| Crystal | Method | Remark | 300 K min. thermal conductivity (Cahill-Pohl) [W/(m K)] | High-temperature limit of the Cahill-Pohl minimum thermal conductivity [W/(m K)] | Longitudinal sound speed cL [km/s] | Transverse elastic wave velocity [km/s] |
|---|---|---|---|---|---|---|
| amorphous (TiO2)0.6(Lu2O3)0.25(ZrO2)0.15 | r²SCAN+rVV10 | a learned potential made the glass | 0.96 | 1.1 | 4.99 | 2.65 |